First-principles data

According to r²SCAN+U, MnBaF6 (No. 225) has a closest Mn–F contact distance of 1.81 angstrom and a closest Ba–F contact distance of 2.58 angstrom.

At the r²SCAN level, RhCoLa2 (No. 38) shows a resistivity–mean free path product along the worst axis of 44.4 ×10⁻¹⁶ Ω m².